Br7 Cu2 K3 in I4/mmm by r²SCAN+rVV10 -> volume 27.9 Å³ per atom
MgBe2P2 in P-3m1 by r2SCAN -> elastic constant C33 192.2 GPa, elastic constant C44 45.36 GPa, Poisson's ratio (Hill average) 0.222, longitudinal speed of sound in a polycrystal 8.620 km/s, transverse speed of sound in a polycrystal 5.154 km/s, elastic Debye temperature 700.4 K
Zr2ON2 in C2 by r2SCAN -> energy above hull 87 meV/atom, cohesive energy 7.08 eV/atom, density 5.83 g/cm³
B4 Hf1 Ta3 in Pmm2 by r2SCAN -> states at the Fermi level 0.21 per eV per atom
K2 O12 P4 Pb1 in I-4 by r2SCAN -> bulk over shear modulus 1.41, longitudinal sound speed 3.99 km/s, transverse sound speed 2.41 km/s, mean sound speed 2.66 km/s, Debye temperature 322 K, minimum lattice thermal conductivity 0.81 W/(m K)
Li4 O5 W1 in P-1, Li$_{i}$ defect, defect formation energy minimized over growth conditions by r²SCAN with HSE06 band edges (remark: further charges may be stable) -> formation energy with Fermi level at valence band top (charge +1) -3.03 eV, formation energy with Fermi level at valence band top (charge 0) 0.85 eV
Co1 Li1 N1 in Pmn2$_{1}$, (010) plane strained biaxially by +1.5% by r2SCAN -> reflectance at 589 nm 54.15 %, refractive index at 589 nm 3.185, extinction coefficient at 589 nm 3.205, refractive index at 193 nm 1.705, extinction coefficient at 193 nm 1.500
As4 Au1 La2 Rh3 in P-4m2 by r2SCAN -> plasma frequency 3.60 eV, rms Fermi velocity 4.39 ×10⁵ m/s, resistivity times mean free path 17.8 ×10⁻¹⁶ Ω m², lowest plasma frequency 2.56 eV, highest plasma frequency 4.02 eV, resistivity times mean free path along best axis 14.5 ×10⁻¹⁶ Ω m²
Ca2 Ga2 O5 in Pbca by r2SCAN -> magnetic moment 0.00 μB per atom
Pd4 Se2 Te3 in C2/m by r2SCAN -> field gradient Vzz (Se) 3.90 ×10²¹ V/m², field gradient's asymmetry (Se) 0.52
Mn2 Ni1 O24 P6 Ti3 in R3 by r²SCAN+U -> mean on site force constant (Ni) 215 N/m, mean on site force constant (Mn) 107 N/m, mean on site force constant (Ti) 408 N/m, mean on site force constant (P) 989 N/m, mean on site force constant (O) 350 N/m
C1 Mo1 N2 Nb2 in Amm2, (111) facet by r2SCAN -> surface energy 2.53 J/m²
Al3GaInN5 in Imm2 by PET-OMat-S+D3(BJ) (machine-learned potential) -> volume 9.4 Å³ per atom
F6 Pd1 Zn1 in R-3, electrons as charge carriers by HSE06 + spin-orbit coupling -> Seebeck coefficient at 900 K (doping 1e+18 per cm³) -843 μV/K, Seebeck coefficient at 900 K (doping 1e+19 per cm³) -644 μV/K, Seebeck coefficient at 900 K (doping 1e+20 per cm³) -446 μV/K, Seebeck coefficient at 900 K (doping 1e+21 per cm³) -249 μV/K
Mg6Ni16As7 in Fm-3m by r2SCAN -> reflectance (450 nm) 50 %, reflectance (550 nm) 49 %, reflectance (633 nm) 50 %, reflectance (650 nm) 49 %
rutile tin dioxide, migration of the F interstitial, -1 charge state by r2SCAN -> migration barrier (along [0 0 1]) 0.09 eV, upper bound on the migration barrier (in all three dimensions) 1.45 eV
As1 Sn2 Te3 Y6 in C2/m by r²SCAN+rVV10 -> reflectance (450 nm) 33 %, reflectance (550 nm) 35 %, reflectance (633 nm) 37 %, reflectance (650 nm) 38 %
Ge1 Pb4 Sn3 in Cmm2 by LDA -> volume 35.5 Å³ per atom
Ga1 Se3 Y4 in Pm-3m by r2SCAN -> volume 24.4 Å³ per atom
Ba3 N6 Si2 Sr2 in C2/c by r²SCAN + spin-orbit coupling -> valence spin splitting 0.00 meV, valence spin splitting coefficient α 0.00 eV Å, conduction spin splitting 0.00 meV, conduction spin splitting coefficient α 0.00 eV Å
Cl5 O6 Si2 Tb3 in C2/m by r2SCAN -> electron effective mass 1.70 electron masses
Pb4VSb3O13 in Cm by r²SCAN+U -> field gradient Vzz (V) -6.22 ×10²¹ V/m², field gradient's asymmetry (V) 1, quadrupole coupling size (V) 7.83 MHz, highest NQR line (V) 1.50 MHz
Cu5 Pd2 Zn1 in Pbam by r2SCAN -> interband ε2 (3 eV) 9.2, interband ε2 (5 eV) 5.7
Al2 Lu1 Pt2 in P4/nmm by SevenNet-0 (machine-learned potential) -> bulk modulus 122 GPa